{"formula": "Cd2STe", "sg": "No. 156", "xc": "WC", "cell volume [Å³]": 116.4, "number of atoms in the cell": 4}
{"formula": "BaGd2Te4 (barium gadolinium telluride)", "sg": "No. 62", "xc": "r²SCAN", "cell volume (28 atoms) [Å³]": 1026}
{"formula": "Cd2Mg3S3Se2", "sg": "No. 160", "xc": "MACE-MPA-0 (machine-learned potential)", "cell volume (hexagonal axes) [Å³]": 780.9, "number of formula units Z": 3}
{"formula": "KPbTbCl6", "sg": "P-31c", "xc": "r2SCAN+rVV10", "cell volume (18 atoms) [Å³]": 572.4}
{"formula": "Au4Ag intermetallic", "sg": "No. 87", "xc": "SOGGA", "cell volume (Z = 2) [Å³]": 166.4, "volume per atom [Å³]": 16.64}
{"formula": "Mo9Pd2Pt intermetallic", "sg": "No. 12", "xc": "PBEsol", "cell volume [Å³]": 364.6, "number of formula units Z": 2}
{"formula": "Rb2CoF4 (rubidium cobalt fluoride)", "sg": "No. 139", "xc": "r²SCAN", "cell volume (Z = 2) [Å³]": 233.9}
{"formula": "TaSTe", "sg": "I-4m2", "xc": "PET-OMAD-S (machine-learned potential)", "remark": "doubtful", "cell volume (Z = 8) [Å³]": 563.0}